Calculated properties

When Mg2 S5 Se2 Zn5 in R3m, #160 is calculated with PET-OMat-S (machine-learned potential), the volume of the unit cell (hexagonal axes) is 923.8 Å³ and the number of formula units Z is 3.